DFT results

Ge-doped GaAs (1.3×10¹⁴ cm⁻³) under +0.315% strain by VASP (PBEsol) -> binding energy 24.3 meV, r.m.s. radius 4.06 nm, dopant freeze-out temperature 42.7 K
+0.6% strained InP with Hg doping of 2 × 10¹⁶ cm⁻³ by VASP (PBEsol) -> binding energy 48.6 meV, r.m.s. radius 2.22 nm